{"formula": "niobium vanadium sulfide Nb2VS4", "sg": "No. 12", "xc": "DFT-r2SCAN", "energy above hull (E_hull) [meV/atom]": 33, "atomisation energy per atom [eV atom⁻¹]": 5.52, "DOS at EF [per eV per atom]": 0.25, "unenhanced Sommerfeld coefficient γ [mJ/(mol K²)]": 4.13, "crystal density [g/cm³]": 4.98}
{"formula": "magnesium nitride Mg3N2", "sg": "No. 194", "xc": "DFT-r2SCAN", "entropy (298.15 K) [J/(mol K)]": 78.60, "expt.": "Mg3N2 (cubic, Ia-3): standard entropy = 88 J/(mol K)"}
{"formula": "Mn-Ga compound Mn2Ga", "sg": "No. 62", "xc": "DFT-r2SCAN", "energy above hull (E_hull) [meV/atom]": 25, "atomisation energy per atom [eV atom⁻¹]": 3.27, "DOS at EF [per eV per atom]": 0.58, "unenhanced Sommerfeld coefficient γ [mJ/(mol K²)]": 4.14, "crystal density [g/cm³]": 6.90, "expt.": "Mn2Ga (tetragonal DO22, I4/mmm): Sommerfeld coefficient = 15.99 mJ/(mol K²) (polycrystal, fit below 5 K; sample contains unknown impurity, low-temperature specific heat)"}
{"formula": "Pt7I8Br6", "sg": "Cmce", "xc": "r2SCAN+rVV10, harmonic", "ratio of upper to lower edge energy of the lowest-energy phonon gap with the r2SCAN meta-GGA (taken as 1 if gapless)": 1.65, "DFT-r2SCAN zero point energy [meV/atom]": 22.0, "harmonic vibrational entropy at 298 K from r2SCAN [J/(mol K)]": 918}
{"formula": "O14P4Sn3", "sg": "No. 14", "xc": "DFT-r2SCAN", "S_vib(50 K) [J/(mol K)]": 42, "S_vib(100 K) [J/(mol K)]": 116, "S_vib(200 K) [J/(mol K)]": 260, "S_vib(298 K) [J/(mol K)]": 382, "S_vib(600 K) [J/(mol K)]": 664, "S_vib(1000 K) [J/(mol K)]": 907}
{"formula": "VMn5Si2", "sg": "R-3m", "xc": "DFT-r2SCAN", "energy above hull (E_hull) [meV/atom]": 27, "atomisation energy per atom [eV atom⁻¹]": 4.08, "DOS at EF [per eV per atom]": 0.43, "unenhanced Sommerfeld coefficient γ [mJ/(mol K²)]": 8.16, "crystal density [g/cm³]": 7.09}
{"formula": "Sc-Cu-Ag compound Sc8CuAg2", "sg": "No. 12", "xc": "DFT-r2SCAN", "energy above hull (E_hull) [meV/atom]": 40, "atomisation energy per atom [eV atom⁻¹]": 3.93, "DOS at EF [per eV per atom]": 0.73, "unenhanced Sommerfeld coefficient γ [mJ/(mol K²)]": 18.9, "crystal density [g/cm³]": 4.45}
{"formula": "Co-Al compound Co2Al3", "sg": "No. 166", "case": "(10-11)-oriented surface, slab thickness = 4.7 Å", "xc": "PBEsol+DMFT", "electronic specific-heat coefficient γ [mJ/(mol K²)]": 72.65}
{"formula": "zirconium aluminum nitride Zr5Al3N", "sg": "No. 193", "xc": "DFT-r2SCAN", "energy above hull (E_hull) [meV/atom]": 52, "atomisation energy per atom [eV atom⁻¹]": 5.69, "DOS at EF [per eV per atom]": 0.62, "unenhanced Sommerfeld coefficient γ [mJ/(mol K²)]": 13.23, "crystal density [g/cm³]": 5.53}
{"formula": "CaSc2TiO6", "sg": "R3", "xc": "DFT-r2SCAN", "heat capacity Cv at 50 K [J/(mol K)]": 16, "heat capacity Cv at 100 K [J/(mol K)]": 64, "heat capacity Cv at 200 K [J/(mol K)]": 148, "heat capacity Cv at 298 K [J/(mol K)]": 191, "heat capacity Cv at 600 K [J/(mol K)]": 232, "heat capacity Cv at 1000 K [J/(mol K)]": 243}
{"formula": "LaAg2In", "sg": "P63/mmc", "xc": "DFT-r2SCAN", "energy above hull (E_hull) [meV/atom]": 35, "atomisation energy per atom [eV atom⁻¹]": 3.40, "DOS at EF [per eV per atom]": 0.71, "unenhanced Sommerfeld coefficient γ [mJ/(mol K²)]": 6.64, "crystal density [g/cm³]": 8.09}
{"formula": "Fe2NiO12P3", "sg": "No. 167", "xc": "r2SCAN+U", "energy above hull (E_hull) [meV/atom]": 67, "DOS at EF [per eV per atom]": 0.41, "unenhanced Sommerfeld coefficient γ [mJ/(mol K²)]": 17.5, "crystal density [g/cm³]": 3.52}
{"formula": "AgCu4F7", "sg": "Imm2", "xc": "DFT-r2SCAN", "S_vib(50 K) [J/(mol K)]": 50, "S_vib(100 K) [J/(mol K)]": 133, "S_vib(200 K) [J/(mol K)]": 271, "S_vib(298 K) [J/(mol K)]": 371, "S_vib(600 K) [J/(mol K)]": 566, "S_vib(1000 K) [J/(mol K)]": 715}
{"formula": "scandium nickel platinum antimonide Sc2NiPtSb2", "sg": "No. 115", "xc": "DFT-r2SCAN", "mean linear expansion coefficient α at 300 K [ppm/K]": 9.309, "Grüneisen parameter at 300 K": 1.696, "isobaric heat capacity at 300 K [J/(mol K)]": 142.74, "entropy (298.15 K) [J/(mol K)]": 195.30}
{"formula": "barium platinum zinc germanide Ba2PtZn3Ge4", "sg": "No. 115", "xc": "DFT-r2SCAN", "energy above hull (E_hull) [meV/atom]": 73, "atomisation energy per atom [eV atom⁻¹]": 3.46, "DOS at EF [per eV per atom]": 0.34, "unenhanced Sommerfeld coefficient γ [mJ/(mol K²)]": 8.0, "crystal density [g/cm³]": 7.39, "energy of formation including the spin-orbit interaction [eV atom⁻¹]": -0.482}
{"formula": "RbSnIO6", "sg": "P6322", "xc": "DFT-r2SCAN", "S_vib(50 K) [J/(mol K)]": 24.3, "S_vib(100 K) [J/(mol K)]": 62.1, "S_vib(200 K) [J/(mol K)]": 132.3, "S_vib(298 K) [J/(mol K)]": 192.6, "S_vib(600 K) [J/(mol K)]": 324.9, "S_vib(1000 K) [J/(mol K)]": 433.8}
{"formula": "Bi4Te3S3", "sg": "R3m", "xc": "r2SCAN+rVV10", "S_vib(50 K) [J/(mol K)]": 87, "S_vib(100 K) [J/(mol K)]": 200, "S_vib(200 K) [J/(mol K)]": 351, "S_vib(298 K) [J/(mol K)]": 447, "S_vib(600 K) [J/(mol K)]": 618, "S_vib(1000 K) [J/(mol K)]": 745}
{"formula": "Ti-Nb-Rh compound Ti6NbRh5", "sg": "No. 71", "xc": "PBEsol+DMFT at 600 K with a fixed double counting", "proportion of states on the magnetic ions at the poorer edge of the DMFT band gap, defined as 0 if the gap is absent or set by a broad band [%]": 0.00, "electronic heat capacity coefficient by DMFT [mJ/(mol K²)]": 20.6}
{"formula": "C40 Si2V", "xc": "a learned potential, harmonic, at constant volume, without any electrons' part, on a structure that the potential relaxed and DFT didn't", "MLIP harmonic CV(298 K) [J/(mol K)]": 62.4, "expt.": "heat capacity = 15.379 cal/(mol K) (298 K)"}
{"formula": "Hf–Ti–O glass (16.7 at.% Hf, 16.7 at.% Ti and 66.7 at.% O)", "xc": "r2SCAN+rVV10", "remark": "a learned potential made the glass", "vibrational entropy at 300 K [k_B per atom]": 2.21, "E_ZPE [meV/atom]": 71.8}
{"formula": "lanthanum cobalt platinum germanide La2CoPtGe4", "sg": "No. 38", "xc": "DFT-r2SCAN", "energy above hull (E_hull) [meV/atom]": 0.0, "atomisation energy per atom [eV atom⁻¹]": 5.06, "DOS at EF [per eV per atom]": 0.41, "unenhanced Sommerfeld coefficient γ [mJ/(mol K²)]": 7.76, "crystal density [g/cm³]": 8.42, "energy of formation including the spin-orbit interaction [eV atom⁻¹]": -0.830}
{"formula": "La-Pd-Cu-Ga compound LaPdCuGa", "sg": "No. 160", "xc": "DFT-r2SCAN", "energy above hull (E_hull) [meV/atom]": 75, "atomisation energy per atom [eV atom⁻¹]": 4.29, "DOS at EF [per eV per atom]": 0.62, "unenhanced Sommerfeld coefficient γ [mJ/(mol K²)]": 5.84, "crystal density [g/cm³]": 7.75}
{"formula": "Ta-Mn-Ir compound TaMnIr2", "sg": "No. 139", "xc": "DFT-r2SCAN", "energy above hull (E_hull) [meV/atom]": 0.0, "atomisation energy per atom [eV atom⁻¹]": 6.99, "DOS at EF [per eV per atom]": 0.26, "unenhanced Sommerfeld coefficient γ [mJ/(mol K²)]": 2.48, "crystal density [g/cm³]": 17.09, "energy of formation including the spin-orbit interaction [eV atom⁻¹]": -0.635}
{"formula": "zinc manganese fluoride ZnMnF6", "sg": "No. 148", "xc": "r2SCAN+U", "heat capacity Cv at 50 K [J/(mol K)]": 26.4, "heat capacity Cv at 100 K [J/(mol K)]": 72.8, "heat capacity Cv at 200 K [J/(mol K)]": 132.0, "heat capacity Cv at 298 K [J/(mol K)]": 160.8, "heat capacity Cv at 600 K [J/(mol K)]": 188.0, "heat capacity Cv at 1000 K [J/(mol K)]": 195.2}
{"formula": "potassium chromium titanium oxide KCr2TiO8", "sg": "No. 12", "xc": "r2SCAN+U", "energy above hull (E_hull) [meV/atom]": 61, "DOS at EF [per eV per atom]": 0.16, "unenhanced Sommerfeld coefficient γ [mJ/(mol K²)]": 4.6, "crystal density [g/cm³]": 2.86}
{"formula": "Zr2TiIr9", "sg": "P4/mmm", "xc": "DFT-r2SCAN", "energy above hull (E_hull) [meV/atom]": 7, "atomisation energy per atom [eV atom⁻¹]": 7.47, "DOS at EF [per eV per atom]": 0.68, "unenhanced Sommerfeld coefficient γ [mJ/(mol K²)]": 19.1, "crystal density [g/cm³]": 17.99, "energy of formation including the spin-orbit interaction [eV atom⁻¹]": -0.780}
{"formula": "V-Ru-Rh compound V6RuRh5", "sg": "No. 10", "xc": "DFT-r2SCAN", "energy above hull (E_hull) [meV/atom]": 25, "atomisation energy per atom [eV atom⁻¹]": 5.53, "DOS at EF [per eV per atom]": 0.65, "unenhanced Sommerfeld coefficient γ [mJ/(mol K²)]": 18.4, "crystal density [g/cm³]": 9.46}
{"formula": "Ti6ZnIn3", "sg": "P21/m", "xc": "DFT-r2SCAN", "energy above hull (E_hull) [meV/atom]": 41, "atomisation energy per atom [eV atom⁻¹]": 3.89, "DOS at EF [per eV per atom]": 0.43, "unenhanced Sommerfeld coefficient γ [mJ/(mol K²)]": 10.1, "crystal density [g/cm³]": 6.35}
{"formula": "Ba2H6MnO6", "sg": "No. 14", "xc": "r2SCAN+U", "S_vib(50 K) [J/(mol K)]": 28, "S_vib(100 K) [J/(mol K)]": 88, "S_vib(200 K) [J/(mol K)]": 201, "S_vib(298 K) [J/(mol K)]": 291, "S_vib(600 K) [J/(mol K)]": 483, "S_vib(1000 K) [J/(mol K)]": 640}
{"formula": "Mo-Co compound MoCo2", "sg": "No. 71", "case": "+1% biaxial strain parallel to (001)", "xc": "PBEsol+DMFT", "electronic specific-heat coefficient γ [mJ/(mol K²)]": 22.086}
{"formula": "YAg2SnS4", "sg": "P2/m", "xc": "DFT-r2SCAN", "energy above hull (E_hull) [meV/atom]": 45, "atomisation energy per atom [eV atom⁻¹]": 4.04, "DOS at EF [per eV per atom]": 0.16, "unenhanced Sommerfeld coefficient γ [mJ/(mol K²)]": 3.04, "crystal density [g/cm³]": 5.45, "energy of formation including the spin-orbit interaction [eV atom⁻¹]": -0.918}
{"formula": "BrInS", "sg": "No. 61", "xc": "r2SCAN+rVV10, harmonic, at constant volume", "remark": "relaxed again to a c axis 18% shorter than its try's", "molar heat capacity at constant volume at 298 K (harmonic, r²SCAN) [J/(mol K)]": 69.9}